Computed values

F6SnZr (space group P2/c) by r2SCAN+rVV10 shifted to the HSE06 gap -> refractive index at 589 nm (along b) 1.75, refractive index at 589 nm (nearly perpendicular to the bc plane) 1.78, refractive index at 589 nm (at 7° from c) 1.81